{"formula": "Fe5Ga", "sg": "C2/m", "case": "+2.4% uniaxial strain along [010], other dimensions held", "xc": "GGA-PBEsol", "calculated energy band gap [eV]": 0.00}